Simulation summary

compound, theory, remark, calculated slab E_g [eV]
amorphous-SiO2/mostly crystalline HfO2 interface with an oxide layer of Ba and In in a 50:50 ratio, r2SCAN with HSE06's opening, a learned potential made the glass, 4.235
amorphous-SiO2/mostly crystalline HfO2 interface with an oxide layer of Bi and La in a 50:50 ratio, r2SCAN with HSE06's opening, a learned potential made the glass, 4.377
amorphous-SiO2/mostly crystalline HfO2 interface with an oxide layer of W and Yb in a 75:25 ratio, r2SCAN with HSE06's opening, a learned potential made the glass; 4f levels left out, 3.761